{"formula": "LaZnAsO", "sg": "P63mc, hexagonal", "xc": "DFT (r2SCAN)", "cell volume [Å³]": 157.2, "number of atoms in the cell": 8}
{"formula": "Zr4I4BrCl3", "sg": "P1", "xc": "r2SCAN+D3(BJ)-ATM", "cell volume V [Å³]": 349.3, "number of formula units Z": 1}
{"formula": "ZnO", "sg": "I-43m, cubic", "xc": "DFT (r2SCAN)", "unit-cell volume [Å³]": 237.8, "number of formula units Z": 8, "volume per atom [Å³]": 14.86}
{"formula": "BiTe", "sg": "P-3m1", "xc": "vdW-DF-cx", "conventional cell volume [Å³]": 407.2, "number of formula units Z": 6, "volume per atom [Å³]": 33.93}
{"formula": "Sr4SiGeO8", "sg": "Pc", "xc": "DFT (PBEsol)", "cell volume V (28 atoms) [Å³]": 398.0}
{"formula": "In2SeS", "sg": "Pmn21, orthorhombic", "xc": "r2SCAN+rVV10", "unit cell volume [Å³]": 200.8, "number of formula units Z": 2}
{"formula": "Ag2AuAl", "sg": "P4/mmm", "xc": "MACE-MPA-0 (machine-learned potential)", "unit-cell volume [Å³]": 68.71, "number of atoms in the cell": 4, "volume per atom [Å³]": 17.18}
{"formula": "TaNO", "sg": "C2/m", "xc": "DFT-LDA", "unit cell volume (Z = 8) [Å³]": 315.0, "volume per atom [Å³]": 13.12}